Calculated properties

an optimally tuned hybrid (PBE-based, with a spin-orbit correction) run on Lu2Si2O7 in C2/m finished: offset of the lowest direct gap above the band gap, calculated with the optimally tuned hybrid = 0.00 eV
an optimally tuned hybrid (PBE-based, with a spin-orbit correction) run on AgHg2BS4 in No. 31 finished: offset of the lowest direct gap above the band gap, calculated with the optimally tuned hybrid = 0.00 eV
an optimally tuned hybrid (PBE-based, with a spin-orbit correction) run on HgMoO4 in C2/c finished: offset of the lowest direct gap above the band gap, calculated with the optimally tuned hybrid = 0.27 eV
an optimally tuned hybrid (PBE-based, with a spin-orbit correction) run on ZnC2O4N4H6 in No. 7 finished: offset of the lowest direct gap above the band gap, calculated with the optimally tuned hybrid = 0.15 eV
an optimally tuned hybrid (PBE-based, with a spin-orbit correction) run on SbAsS3 in No. 62 finished: offset of the lowest direct gap above the band gap, calculated with the optimally tuned hybrid = 0.15 eV